Within r2SCAN, BaTe2O6 in Cmcm, no. 63 (at 300 K) is found to have a phonon frequency at which cumulative κ_lat reaches 50% of the total of 101 1/cm and a phonon frequency at which cumulative κ_lat reaches 90% of the total of 443 1/cm.
magnesium aluminum oxide (Mg3Al2O6) in R3m, no. 160 was studied in HSE06, where its calculated energy band gap equals 5.44 eV.